{"compound": "ScCo3C", "space_group": "No. 221", "method": "r2SCAN", "compression modulus [GPa]": 174}